At the PBEsol+DMFT level, YRu2Hg3 (P6/mmm) (on the lattice of YRu2Zn3) shows a Sommerfeld parameter γ of 23.658 mJ/(mol K²). At the PBEsol+DMFT level, HfZr2TiN4 (Pmm2) shows a Sommerfeld parameter γ of 5.752 mJ/(mol K²). At the PBEsol+DMFT level, HfTi3Ga2N2 (P3m1) shows a Sommerfeld parameter γ of 8.688 mJ/(mol K²). According to PBEsol+DMFT, CaNb2In4 (I4/mmm) has a Sommerfeld parameter γ of 14.357 mJ/(mol K²). At the PBEsol+DMFT level, Ni7Ge (P-6m2) (+1.2% biaxial strain in the (0001) plane) shows a Sommerfeld parameter γ of 99.04 mJ/(mol K²). At the PBEsol+DMFT level, V2Si (I4/mmm) shows a Sommerfeld parameter γ of 5.160 mJ/(mol K²). According to PBEsol+DMFT, Heusler TiCo2Al (+3% uniaxial strain along [001]) has a Sommerfeld parameter γ of 13.336 mJ/(mol K²). At the PBEsol+DMFT level, CoNi2Pd (P4/mmm) (+2% biaxial strain in the (001) plane, other dimensions held) shows a Sommerfeld parameter γ of 121.92 mJ/(mol K²). At the PBEsol+DMFT level, SrRh2SiGe (P4/nmm) shows a Sommerfeld parameter γ of 5.875 mJ/(mol K²). According to PBEsol+DMFT, the (010) surface of Co6Ga5Ge (Cmmm) (12.1 Å film) has a Sommerfeld parameter γ of 23.88 mJ/(mol K²). At the PBEsol+DMFT level, Hf2FeCo3 (P6_3/mmc) shows a Sommerfeld parameter γ of 46.332 mJ/(mol K²). At the PBEsol+DMFT level, Nb2CSe2 (R-3m) (started as R-3m) shows a Sommerfeld parameter γ of 2.845 mJ/(mol K²). At the PBEsol+DMFT level, Mo3Zn (Pm-3n) shows a Sommerfeld parameter γ of 7.764 mJ/(mol K²). At the PBEsol+DMFT level, Ba3Nb2TiO9 (P-3m1) shows a Sommerfeld parameter γ of 14.82 mJ/(mol K²). At the PBEsol+DMFT level, Ti2Ag (I4/mmm) shows a Sommerfeld parameter γ of 5.139 mJ/(mol K²). At the PBEsol+DMFT level, Sc2IrCo (Fm-3m) shows a Sommerfeld parameter γ of 6.152 mJ/(mol K²).